First-principles data

TbNiSO$_7$H$_3$ [Pnma, #62] by r2SCAN+U => largest spin moment within a sphere without 4f moments 1.71 μB, mean spin splitting in the top 1 eV of filled states 0.008 eV, mean spin splitting in the bottom 1 eV of empty states 0.005 eV, best other order less best altermagnet 0.0 meV per magnetic atom